## Sr2InRuO6 (P2_1/c)
DFT-r2SCAN results
rms displacement along one axis at 0 K (Sr): 0.041 Å
rms displacement along one axis at 0 K (In): 0.031 Å
rms displacement along one axis at 0 K (Ru): 0.029 Å
rms displacement along one axis at 0 K (O): 0.059 Å

## Ni4Ir (I4/m)
DFT-r2SCAN results
rms displacement along one axis at 0 K (Ni): 0.039 Å
rms displacement along one axis at 0 K (Ir): 0.028 Å

## NaTiO(AsO4) (P2_1/c)
DFT-r2SCAN results
rms displacement along one axis at 0 K (Na): 0.071 Å
rms displacement along one axis at 0 K (Ti): 0.040 Å
rms displacement along one axis at 0 K (As): 0.034 Å
rms displacement along one axis at 0 K (O): 0.059 Å

## orthorhombic BaH2
DFT-r2SCAN results
rms displacement along one axis at 0 K (Ba): 0.041 Å
rms displacement along one axis at 0 K (H): 0.159 Å

## Al7C3N3 (P6_3mc)
DFT-r2SCAN results
rms displacement along one axis at 0 K (Al): 0.044 Å
rms displacement along one axis at 0 K (C): 0.050 Å
rms displacement along one axis at 0 K (N): 0.050 Å

## Tb2Cu(SO4)2(OH)4 (P21/c)
DFT-r2SCAN results
rms displacement along one axis at 0 K (Tb): 0.031 Å
rms displacement along one axis at 0 K (Cu): 0.043 Å
rms displacement along one axis at 0 K (H): 0.136 Å
rms displacement along one axis at 0 K (S): 0.041 Å
rms displacement along one axis at 0 K (O): 0.061 Å

## SrAl2Te4 (P4/nbm)
r²SCAN+rVV10 results
rms displacement along one axis at 0 K (Sr): 0.050 Å
rms displacement along one axis at 0 K (Al): 0.054 Å
rms displacement along one axis at 0 K (Te): 0.042 Å

## CuPdO2 (Pmna)
DFT-r2SCAN results
rms displacement along one axis at 0 K (Cu): 0.040 Å
rms displacement along one axis at 0 K (Pd): 0.033 Å
rms displacement along one axis at 0 K (O): 0.051 Å

## SnGe7 (P-43m)
DFT-r2SCAN results
rms displacement along one axis at 0 K (Sn): 0.038 Å
rms displacement along one axis at 0 K (Ge): 0.041 Å

## Zn2VO4 (Imma)
r²SCAN+U results
rms displacement along one axis at 0 K (Zn): 0.042 Å
rms displacement along one axis at 0 K (V): 0.039 Å
rms displacement along one axis at 0 K (O): 0.053 Å

## Rb2PtH6 (Fm-3m)
DFT-r2SCAN results
rms displacement along one axis at 0 K (Rb): 0.055 Å
rms displacement along one axis at 0 K (Pt): 0.041 Å
rms displacement along one axis at 0 K (H): 0.148 Å

## PdGaF6 (P-1)
DFT-r2SCAN results
rms displacement along one axis at 0 K (Pd): 0.033 Å
rms displacement along one axis at 0 K (Ga): 0.038 Å
rms displacement along one axis at 0 K (F): 0.062 Å

## CsInP2O7 (P2_1/c)
DFT-r2SCAN results
rms displacement along one axis at 0 K (Cs): 0.047 Å
rms displacement along one axis at 0 K (In): 0.034 Å
rms displacement along one axis at 0 K (P): 0.041 Å
rms displacement along one axis at 0 K (O): 0.063 Å

## MnZrSe3 (P21/m)
r²SCAN+rVV10 results
rms displacement along one axis at 0 K (Mn): 0.052 Å
rms displacement along one axis at 0 K (Zr): 0.041 Å
rms displacement along one axis at 0 K (Se): 0.043 Å

## Ag3Cr(NH3)6(CN)6·2H2O (P-1)
r²SCAN+rVV10 results
rms displacement along one axis at 0 K (Ag): 0.059 Å
rms displacement along one axis at 0 K (Cr): 0.048 Å
rms displacement along one axis at 0 K (C): 0.079 Å
rms displacement along one axis at 0 K (O): 0.086 Å
rms displacement along one axis at 0 K (N): 0.081 Å
rms displacement along one axis at 0 K (H): 0.159 Å

## SrAg2 (Imma)
DFT-r2SCAN results
rms displacement along one axis at 0 K (Sr): 0.047 Å
rms displacement along one axis at 0 K (Ag): 0.046 Å

## Cu2SnS3 (Cmc2_1)
DFT-r2SCAN results
rms displacement along one axis at 0 K (Cu): 0.054 Å
rms displacement along one axis at 0 K (Sn): 0.039 Å
rms displacement along one axis at 0 K (S): 0.051 Å

## Ag2MgSnTe4 (I-42m)
r²SCAN+rVV10 results
rms displacement along one axis at 0 K (Ag): 0.056 Å
rms displacement along one axis at 0 K (Mg): 0.066 Å
rms displacement along one axis at 0 K (Sn): 0.042 Å
rms displacement along one axis at 0 K (Te): 0.045 Å

## RuBe2 (P63/mmc)
DFT-r2SCAN results
rms displacement along one axis at 0 K (Ru): 0.032 Å
rms displacement along one axis at 0 K (Be): 0.063 Å

## HoPdBi (F-43m)
DFT-r2SCAN results
rms displacement along one axis at 0 K (Ho): 0.033 Å
rms displacement along one axis at 0 K (Pd): 0.039 Å
rms displacement along one axis at 0 K (Bi): 0.031 Å

## LiNb3O8 (P2_1/c)
DFT-r2SCAN results
rms displacement along one axis at 0 K (Li): 0.099 Å
rms displacement along one axis at 0 K (Nb): 0.034 Å
rms displacement along one axis at 0 K (O): 0.056 Å

## BaNd2In2O7 (P4_2/mnm)
DFT-r2SCAN results
rms displacement along one axis at 0 K (Ba): 0.039 Å
rms displacement along one axis at 0 K (Nd): 0.032 Å
rms displacement along one axis at 0 K (In): 0.031 Å
rms displacement along one axis at 0 K (O): 0.061 Å

## BaSrF4 (P4/mmm)
DFT-r2SCAN results
rms displacement along one axis at 0 K (Ba): 0.036 Å
rms displacement along one axis at 0 K (Sr): 0.040 Å
rms displacement along one axis at 0 K (F): 0.065 Å

## Ag6SiO4(SeO4) (I41/amd)
DFT-r2SCAN results
rms displacement along one axis at 0 K (Ag): 0.045 Å
rms displacement along one axis at 0 K (Si): 0.044 Å
rms displacement along one axis at 0 K (Se): 0.038 Å
rms displacement along one axis at 0 K (O): 0.063 Å

## Ti2VO5 (C2/c)
r²SCAN+U results
rms displacement along one axis at 0 K (Ti): 0.040 Å
rms displacement along one axis at 0 K (V): 0.039 Å
rms displacement along one axis at 0 K (O): 0.054 Å

## Ag2ZnGeTe4 (I-4)
r²SCAN+rVV10 results
rms displacement along one axis at 0 K (Ag): 0.053 Å
rms displacement along one axis at 0 K (Zn): 0.052 Å
rms displacement along one axis at 0 K (Ge): 0.044 Å
rms displacement along one axis at 0 K (Te): 0.042 Å

## MgNiO3 (R-3)
r²SCAN+U results
rms displacement along one axis at 0 K (Mg): 0.049 Å
rms displacement along one axis at 0 K (Ni): 0.032 Å
rms displacement along one axis at 0 K (O): 0.050 Å

## LaPd2Ge2 (I4/mmm)
DFT-r2SCAN results
rms displacement along one axis at 0 K (La): 0.036 Å
rms displacement along one axis at 0 K (Pd): 0.044 Å
rms displacement along one axis at 0 K (Ge): 0.043 Å

## SrCaAg2As2 (P-3m1)
DFT-r2SCAN results
rms displacement along one axis at 0 K (Sr): 0.045 Å
rms displacement along one axis at 0 K (Ca): 0.056 Å
rms displacement along one axis at 0 K (Ag): 0.046 Å
rms displacement along one axis at 0 K (As): 0.046 Å

## Dy2S3 (Pnma)
DFT-r2SCAN results
rms displacement along one axis at 0 K (Dy): 0.033 Å
rms displacement along one axis at 0 K (S): 0.049 Å

## Cu2HgSiTe2Se2 (C2)
r²SCAN+rVV10 results
rms displacement along one axis at 0 K (Cu): 0.054 Å
rms displacement along one axis at 0 K (Hg): 0.044 Å
rms displacement along one axis at 0 K (Si): 0.050 Å
rms displacement along one axis at 0 K (Te): 0.039 Å
rms displacement along one axis at 0 K (Se): 0.043 Å

## Nd2HfS5 (Pnma)
DFT-r2SCAN results
rms displacement along one axis at 0 K (Nd): 0.035 Å
rms displacement along one axis at 0 K (Hf): 0.032 Å
rms displacement along one axis at 0 K (S): 0.049 Å